crystal	symmetry	method	result
N6Si2Ta2Ti	R-3m	r2SCAN	conventional cell volume (hexagonal axes) 345.5 Å³; number of atoms in the cell 33
antiperovskite Cr3GaN	Pm-3m	PBEsol	volume of the unit cell 53.89 Å³; number of atoms in the cell 5
CHf2N3Zr2	R3m	PBEsol	conventional cell volume (hexagonal axes) 283.4 Å³; number of formula units Z 3; volume per atom 11.81 Å³
Cu2InAlS4	P-3m1	SevenNet-l3i5 (machine-learned potential)	unit-cell volume 169.2 Å³; number of formula units Z 1; volume per atom 21.14 Å³
Sr(NO3)2 (strontium dinitrate)	Pa-3	MS2	volume of the conventional unit cell 473.4 Å³; number of atoms in the cell 36
Ca3GeN3	R-3	PBEsol	unit-cell volume (hexagonal axes) 668.6 Å³; number of formula units Z 6
AgF6FeNi	P4_2nm	PBE+U	unit cell volume (18 atoms) 241.7 Å³
AsCdPSn	R3m	PET-OMAD-S (machine-learned potential)	unit cell volume (hexagonal axes) 319.9 Å³; number of atoms in the cell 12; volume per atom 26.65 Å³
MgO2Zn	C2/m	r²SCAN+D4	cell volume V 226.4 Å³; number of formula units Z 6; volume per atom 9.433 Å³
Ba2InSr	P4mm	PET-OMAD-S (machine-learned potential)	unit-cell volume (4 atoms) 182.5 Å³
Cs2O2Zn	I4/mmm	r2SCAN	conventional cell volume 268.2 Å³; number of formula units Z 2
AlAs3Ga4NP	Cm	r2SCAN	unit cell volume 391.1 Å³; number of atoms in the cell 20
BiMn3Sb2	R-3m	r2SCAN	unit-cell volume (hexagonal axes, 18 atoms) 411.7 Å³
AgCu2Sn3	R-3c	PET-MAD-S 1.6 (machine-learned potential)	cell volume V (hexagonal axes) 726.1 Å³; number of atoms in the cell 36
IrKSe2	R-3m	BLYP	cell volume (hexagonal axes, 12 atoms) 296.9 Å³; volume per atom 24.74 Å³
ordered GaP0.5Sb0.5	R3m	PBE	conventional cell volume (hexagonal axes, 24 atoms) 606.9 Å³